Computed values

According to PET-OMAD-S (machine-learned potential), tetragonal ordered InP₀.₅As₀.₅ in I4̄2d has a minimum optical phonon frequency ω_min at the Γ point (imaginary modes negative) of 56.55 cm⁻¹, a mean coefficient of linear thermal expansion at room temperature of 3.800 10⁻⁶/K, an overall Grueneisen parameter (T = 300 K) of 0.469, a CP(T = 300 K) of 46.50 J/(mol K) and a S(298.15 K) of 71.52 J/(mol K).